Simulation summary

Crystal	Space group	Method	Lowest optical phonon at the zone centre (negative if imaginary) [cm⁻¹]	Mean electronic relative permittivity	Long-wavelength refractive index (mean over directions)	Birefringence (extraordinary less ordinary index)
Cs2NaSbSe4	I-42m	PBEsol	35.29	4.934	2.221	0.005